Computed values

DFT-r2SCAN gives Ni3(O2)4 (R-3) an elongation ratio of the Wulff shape of 1, an equilibrium morphology flatness of 1.159, an area-averaged γ of the equilibrium crystal shape (ECS) of 0.83 J m⁻² and a formation energy ΔE$_f$ for a 5 nm crystallite of -0.487 eV per atom.